First-principles data

Calculations on WV₂CrN₄ [P-6m2] (+3% uniaxial strain parallel to [0001]) with DFT-r2SCAN yield an average volume per atom of 9.1 Å³ per atom.
With DFT-r2SCAN, we obtain for InAuPd [I4mm] a Fermi-level density of states g(EF) in the presence of SOC of 0.34 per eV per atom.
With DFT-r2SCAN, we obtain for Ti4Fe3Ni [Pmmm] a G-modulus of 75.2 GPa, a tensile modulus of 189 GPa, a Poisson's coefficient ν of 0.26, a calculated density of 6.54 g/cm^3, a bulk modulus B of 129 GPa and a universal anisotropic index of 0.06.
Calculations on a (001)-oriented Pd₂RbP₂ surface [P4/mmm] with DFT-r2SCAN yield a WF of 1.69 eV.
With DFT-r2SCAN, we obtain for a (11-20)-oriented Mg₃Ca₄H₁₄ surface [P-62m] a surface energy γ of 0.70 J m⁻².
Calculations on CdNi₄Yb [F-43m] (ε_biax = -3% in the (111) plane) with DFT-HSE06 yield a computed bandgap of 0.00 eV.
With DFT-r2SCAN, we obtain for MoVAs₂ [Pmc2₁] a largest atomic magnetic moment of 1.31 μB, a μ_0M_s of 0.00 T, an unsigned degree of spin polarisation at EF of 0.00 % and an E(lowest non-FM order) − E(FM) of -31 meV per magnetic atom.
Calculations on NiCoAl₃ [P3m1] (with the lattice vectors of Al₃NiPt) with DFT-r2SCAN yield a bulk elastic modulus of 96 GPa.
Calculations on Bi₂Y₂Sr₂P [I4/mmm] with r2SCAN+rVV10 yield a volume-normalised absorption cross-section of a small spherical particle in water over 400–700 nm of 12 μm²/μm³ and a volume-normalised absorption cross-section of a small spherical particle in water over 700–1350 nm of 6.5 μm²/μm³.
With DFT-HSE06, we obtain for a Sc dopant on a Zr site paired with an O vacancy defect in monoclinic ZrO₂ [P2₁/c] a M_tot (q = +2) of 1 μB, a M_tot (q = +1) of 0 μB, a M_tot (q = 0) of 1 μB and a M_tot (q = -1) of 0 μB.
With r2SCAN+D3(BJ)-ATM, we obtain for GaPO2Se2 [P1] (remark: doubtful) an effective mass of electrons of 0.46 m_0.
With DFT-HSE06, we obtain for Na2PdH4 [I4/mmm] a ΔEf of -0.33 eV/atom.
With DFT-PBEsol, we obtain for Ba2SrCaS4 [P2/m] a directionally averaged hole effective mass (harmonic mean) of 0.548 m_0, a Hill shear modulus of 30.07 GPa, a Young's modulus (Voigt–Reuss–Hill average) of 75.37 GPa, a Hill-averaged Poisson ratio of 0.253 and a polycrystalline longitudinal sound velocity of 4.812 km s⁻¹.
With r2SCAN+rVV10, we obtain for CaSr₂Se₃ [Immm] a ΔE_hull of 14 meV per atom, a cohesive energy of the solid of 4.72 eV/atom and a calculated density of 4.33 g/cm^3.
Calculations on Ni2Ge [P63/mmc] with DFT-r2SCAN yield a lowest optical-branch frequency at the BZ center (negative for an imaginary mode) of 98.20 cm^-1.
With r2SCAN on a learned potential's paths, we obtain for Ba migration by the vacancy mechanism in BaGe4O9 [P321] (charge: 2, path: the easiest) a migration barrier of 1.12 eV.
With r2SCAN with spin–orbit coupling, we obtain for hole-type charge carriers in trigonal Bi₂Mg₃ (remark: The undoped crystal's own electrons and holes change the coefficient by 10 μV/K or more up to 10²⁰ per cm³ at 300 K, up to 10²⁰ at 600 K and up to 10²⁰ at 900 K, and the second set's often at heavier doping and lower temperature too. Those values, of which some even have their sign reversed, hang on the overlap, and on giving electrons and holes the same relaxation time. r2SCAN can close a real gap. HSE06 gives these bands no gap) a peak τ-scaled power factor σS²/τ at 300 K of 2.5 ×10¹⁰ W/(m K² s), a peak τ-scaled power factor σS²/τ at 600 K of 9.0 ×10¹⁰ W/(m K² s) and a peak τ-scaled power factor σS²/τ at 900 K of 18 ×10¹⁰ W/(m K² s).
With DFT-r2SCAN, we obtain for Hf2Mo3Si [P63/mmc] a Drude plasma energy ħΩ_p of 4.18 eV, an RMS Fermi velocity of 4.07 ×10⁵ m/s and a λ × ρ0 of 12.1 ×10⁻¹⁶ Ω m².
With r2SCAN+rVV10, we obtain for PdY₅Te₄ [I4/m] a bulk elastic modulus of 60 GPa.
With PBEsol+U, we obtain for ZnUSr₂O₆ [Fm-3m] an average volume per atom of 13.9 Å³ per atom.
Calculations on Zn₄Hg₂S₅Se [R3m] (ε_biax = -1% in the (0001) plane) with DFT-r2SCAN yield a lowest optical-branch frequency at the BZ center (negative for an imaginary mode) of 20.48 cm^-1.
With HISS+SOC, we obtain for NiPtO4 [P-3m1] (2 + 2 superlattice) an effective mass of electrons of 1.28 m_0.
Calculations on SnFeMn₂N [P4/mmm] with r2SCAN with spin–orbit coupling yield an orbital moment of Fe for c-axis magnetisation of 0.071 μB, an orbital moment of N for c-axis magnetisation of -0.001 μB and a nitrogen orbital moment m_orb for S ∥ a of 0.003 μB.
Calculations on Pt₃Ni₅ [P3m1] with DFT-PBEsol yield a bulk elastic modulus of 247 GPa.
With DFT-r2SCAN, we obtain for Rh₅Y₃B₂ [P4/mbm] a Drude plasma energy ħΩ_p of 4.10 eV, an RMS Fermi velocity of 5.42 ×10⁵ m/s, a λ × ρ0 of 16.7 ×10⁻¹⁶ Ω m², a lowest plasma frequency ωp of 3.39 eV, a largest principal value of ωp of 5.23 eV and a ρ × λ (best axis) of 10.5 ×10⁻¹⁶ Ω m².
With DFT-r2SCAN, we obtain for Be₂Na₂F₇ [C2/m] an effective mass of electrons of 6.40 m_0.
Calculations on the (010) surface of Sn(SCN)F [Pnma] (ending in half a plane of Sn(SCN)F over Sn(SCN)F) with r2SCAN+rVV10 yield a direction-averaged surface stress (tensile positive) of 0.1 N/m.
With DFT-r2SCAN, we obtain for Pd2PtBi4 [R-3m] a main component Vzz of the EFG tensor at Pd of -3.82 ×10²¹ V/m², a quadrupole asymmetry parameter for palladium of 0.00, a magnitude of CQ(Pd) of 61.0 MHz and a maximum palladium nuclear quadrupole resonance (NQR) frequency of 18.3 MHz.
With DFT-r2SCAN, we obtain for Ni₃Sc₃Y₂ [Pbcm] a calculated density of 5.00 g/cm^3, a signed distance to the hull of all other phases (positive above) of 32 meV per atom, a cohesive energy of the solid of 4.60 eV/atom and a density of states at the Fermi level of 0.73 per eV per atom.
Calculations on Y₂PSe [Pmmn] with DFT-r2SCAN yield a L* of 45, an a* value of -7, a b* value of -17 and a CIELAB chroma C* of 19.
Calculations on Pb₃SSe₂ [P-3m1] (+1.5% biaxial strain parallel to (0001), zero out-of-plane strain) with PET-MAD-S 1.6 (machine-learned potential) yield an E_strained − E_unstrained of 4.286 meV per atom and an average in-plane stress (tensile positive) of 1.552 GPa.
Calculations on Sr2MnNbO6 [I4/m] with r2SCAN+U yield a calculated density of 5.57 g/cm^3 and a signed distance to the hull of all other phases (positive above) of -27 meV per atom.